First-principles data

Q: What does r2SCAN give for Ir5Y (P6/mmm)?
A: The volume of the conventional unit cell is 103.1 Å³, the number of atoms in the cell is 6 and the volume per atom is 17.18 Å³.

Task: estimate the r2SCAN result for Co7Mn (R-3m).
Answer: unit-cell volume (hexagonal axes, 48 atoms) 531.8 Å³

Task: estimate the PBEsol result for SnTe2 (Fd-3m).
Answer: conventional cell volume 1460 Å³ and number of formula units Z 16

Task: estimate the r2SCAN result for SrMgPaN3 (P21/m).
Answer: unit cell volume (Z = 2) 202.0 Å³ and volume per atom 16.83 Å³

Task: estimate the r2SCAN result for Ni9BaP5 (P63/mmc).
Answer: unit cell volume (30 atoms) 391.2 Å³

Q: What does PET-OMat-S (machine-learned potential) give for GaInSc4N2 (P-6m2)?
A: The unit cell volume (8 atoms) is 133.4 Å³.

Q: What does HSE06+D3 give for GaInAl2Te2Se2 (Pm)?
A: The volume of the unit cell (16 atoms) is 468.5 Å³.

Q: What does mBEEF give for Mo3B2 (P4/mbm)?
A: The unit cell volume (Z = 2) is 112.0 Å³.

Q: What does r2SCAN+SOC give for MoNb2 (I4/mmm)?
A: The unit-cell volume (Z = 2) is 102.7 Å³.

Task: estimate the r2SCAN result for NbTi2C3 (Immm).
Answer: unit cell volume 126.4 Å³ and number of atoms in the cell 12

Task: estimate the r2SCAN+rVV10 result for CoScVS4 (Cm).
Answer: unit cell volume 244.2 Å³ and number of formula units Z 2

Task: estimate the PBEsol result for Ca2Ru2GaSi (P4mm).
Answer: cell volume V 121.0 Å³, number of atoms in the cell 6 and volume per atom 20.17 Å³